Computed values

crystal  symmetry  functional  result
BaCaZnP₂  Cmc2₁, no. 36  r²SCAN+rVV10  cell volume (Z = 4) 490.4 Å³
ZnTe (zinc telluride)  R3m, no. 160  HSE  volume of the unit cell (hexagonal axes, Z = 9) 522.5 Å³
ScTaO4  I41/a  r²SCAN  cell volume V (24 atoms) 262.9 Å³; volume per atom 10.96 Å³
LiZr₈CoPd₈Pb₈  F4̄3m, no. 216  r²SCAN  volume of the unit cell (Z = 4) 2182 Å³
Y₃PdLi₂  P4/mmm, no. 123  PET-OMat-S (machine-learned potential)  unit cell volume 144.9 Å³; number of atoms in the cell 6
Bi₇As₉O₂₃  P1, no. 1  r²SCAN+rVV10  cell volume (Z = 1) 597.9 Å³
CsK3Se2  P-4m2  GGA-PBEsol  cell volume V 239.1 Å³; number of formula units Z 1
AlMoO₃  P2₁/m, no. 11  r²SCAN+U  conventional cell volume (10 atoms) 119.2 Å³
cubic Laves phase EuPd₂  -  r²SCAN  conventional cell volume (24 atoms) 467.8 Å³; volume per atom 19.49 Å³
wurtzite aluminum phosphide  -  GFN1-xTB (tight binding)  volume of the conventional unit cell (4 atoms) 86.08 Å³
FePd (iron palladium)  R3̄m, no. 166  MEAM (force field)  cell volume V (hexagonal axes, 6 atoms) 82.12 Å³
CuO  C2/c  HSE  unit cell volume 233.3 Å³; number of formula units Z 12; volume per atom 9.720 Å³
Pb  Fm-3m  EAM (force field)  volume of the unit cell (4 atoms) 121.2 Å³
Cu5ZnGa4  P4/mmm  r²SCAN  unit cell volume (Z = 1) 131.7 Å³; volume per atom 13.17 Å³
Ba₃Sr₂Ge₂N₆  C2/c, no. 15  HSE  unit cell volume (52 atoms) 972.4 Å³
ordered MgSe₀.₅Te₀.₅  P4/mmm, no. 123  r²SCAN  volume of the unit cell (4 atoms) 94.13 Å³
Ta₃WCN₃  Pm, no. 6  GGA-PBEsol  conventional cell volume 84.57 Å³; number of formula units Z 1
Co₃InC  Pm3̄m, no. 221  LDA  cell volume V (5 atoms) 52.72 Å³
tetragonal Mn2B  I4/mcm  r²SCAN  cell volume V 109.9 Å³; number of formula units Z 4
CuAl₇  P4/mmm, no. 123  r²SCAN  unit cell volume 121.9 Å³; number of formula units Z 1; volume per atom 15.24 Å³
CuAl₃P₂Se₂  P4̄m2, no. 115  r²SCAN  cell volume V (Z = 1) 168.0 Å³
CaY₄  I4/m, no. 87  rev-vdW-DF2  unit cell volume (10 atoms) 328.5 Å³
LiAlTiO₄  P4₃22, no. 95  r²SCAN  cell volume V 272.7 Å³; number of formula units Z 4
Sc3Au2Si4  C2/m  GGA-PBEsol  cell volume 306.1 Å³; number of atoms in the cell 18; volume per atom 17.01 Å³